| Crystal | Symmetry | System | Functional | Remark | Result |
|---|---|---|---|---|---|
| (11-20)-oriented MoCoNi surface | P3m1 | film 6.5 angstroms in thickness | DFT-PBEsol | - | electronic density of states near the Fermi level (within about 0.2 eV) 1.402 states/eV per atom; electron spin polarization in an energy window around EF -13.55 %; maximum local spin moment 1.181 μ_B |
| NiAu | R-3m | in the PtAu lattice | DFT (LDA) | - | electronic density of states near the Fermi level (within about 0.2 eV) 1.556 states/eV per atom; average Fermi velocity 2.497 10⁵ m/s; electron spin polarization in an energy window around EF -71.22 %; maximum local spin moment 0.539 μ_B |
| VTaO4 | P21/c | (001) surface, 7.5 Å film | DFT-PBEsol | - | electronic density of states near the Fermi level (within about 0.2 eV) 0.319 states/eV per atom; electron spin polarization in an energy window around EF 99.62 %; maximum local spin moment 1.663 μ_B |
| Ge5C3 | Cm | - | optB88-vdW | - | electronic density of states near the Fermi level (within about 0.2 eV) 0.112 states/eV per atom |
| (110)-oriented TiNb2Mo surface | Fm-3m | film 6.8 angstroms in thickness | DFT-PBEsol | - | electronic density of states near the Fermi level (within about 0.2 eV) 1.446 states/eV per atom |
| Ni3CuAl3 | R3m | - | DFT (LDA) | - | electronic density of states near the Fermi level (within about 0.2 eV) 0.948 states/eV per atom |
| CoAuAl | F-43m | - | optB88-vdW | not the ground state | electronic density of states near the Fermi level (within about 0.2 eV) 1.826 states/eV per atom; average Fermi velocity 1.711 10⁵ m/s; electron spin polarization in an energy window around EF -74.60 %; maximum local spin moment 1.473 μ_B |
| WGe2 | Fddd | - | optB88-vdW | - | electronic density of states near the Fermi level (within about 0.2 eV) 0.483 states/eV per atom |
| Co2Hf3Si4 | C2/m | - | OFR2 | - | electronic density of states near the Fermi level (within about 0.2 eV) 0.566 states/eV per atom |
| (110)-oriented Ta3Nb2W5 surface | P2/m | film 4.7 angstroms in thickness | r2SCAN+SOC | - | electronic density of states near the Fermi level (within about 0.2 eV) 0.898 states/eV per atom |
| Zr3Cd | Pm-3m | - | MS2 | - | electronic density of states near the Fermi level (within about 0.2 eV) 0.928 states/eV per atom; average Fermi velocity 2.754 10⁵ m/s |
| ZrTaMo2 | Fm-3m | in the ZrTaNb2 lattice | optB88-vdW | - | electronic density of states near the Fermi level (within about 0.2 eV) 1.331 states/eV per atom; average Fermi velocity 4.636 10⁵ m/s |
| ZrTi2CuN | P4/mmm | - | mBEEF | - | electronic density of states near the Fermi level (within about 0.2 eV) 0.714 states/eV per atom |
| SrNi2Si2 | I4/mmm | -3.6% biaxial strain in the (001) plane, other dimensions held | MS0 | - | electronic density of states near the Fermi level (within about 0.2 eV) 0.576 states/eV per atom; elastic strain energy 34.56 meV/atom; average in-plane normal stress (+ tensile, − compressive) -9.648 GPa |
| LaSiAl3 | I4mm | - | DFT-PBEsol | - | electronic density of states near the Fermi level (within about 0.2 eV) 0.425 states/eV per atom; Hill shear modulus 31.00 GPa; Young's modulus (Voigt–Reuss–Hill average) 82.45 GPa; second-order elastic constant C11 107.7 GPa; second-order elastic constant C12 66.88 GPa; second-order elastic constant C13 60.60 GPa |
| Fe2Mn3Pt | P-3m1 | (0001)-plane biaxial strain: -2.4% | DFT (LDA) | - | electronic density of states near the Fermi level (within about 0.2 eV) 1.085 states/eV per atom; electron spin polarization in an energy window around EF 56.56 %; maximum local spin moment 2.426 μ_B |
| TiPt7 | I4/mmm | - | vdW-DF2 | - | electronic density of states near the Fermi level (within about 0.2 eV) 0.939 states/eV per atom |
| Ni3Ga2Zn | P-3m1 | - | SCAN | - | electronic density of states near the Fermi level (within about 0.2 eV) 0.483 states/eV per atom |
| Ni2B | I4/mcm | (001)-plane biaxial strain: -1% | v2-sregTM | - | electronic density of states near the Fermi level (within about 0.2 eV) 0.581 states/eV per atom |
| ZrTi2MoZn2 | Cmmm | +1.5% uniaxial deformation along [001] | HSE12s | - | electronic density of states near the Fermi level (within about 0.2 eV) 0.752 states/eV per atom; elastic strain energy 1.348 meV/atom; σ (uniaxial, tension positive) 1.416 GPa |
| Ti2Nb3N5 | C2/m | (010) surface, 8.6 Å film | r2SCAN+SOC | - | electronic density of states near the Fermi level (within about 0.2 eV) 0.385 states/eV per atom |
| Ti2TaW5 | C2/m | (001)-plane biaxial strain: +4.5% | AM05 | - | electronic density of states near the Fermi level (within about 0.2 eV) 0.826 states/eV per atom |
| Hf2CB | I41/amd | in the Hf2CN lattice | HSE12s+SOC | - | electronic density of states near the Fermi level (within about 0.2 eV) 0.266 states/eV per atom |
| NbV5 | Cmmm | -1.5% biaxial (001) strain at constant perpendicular cell length | DFT-PBEsol | - | electronic density of states near the Fermi level (within about 0.2 eV) 1.625 states/eV per atom; elastic strain energy 8.373 meV/atom; average in-plane normal stress (+ tensile, − compressive) -6.829 GPa |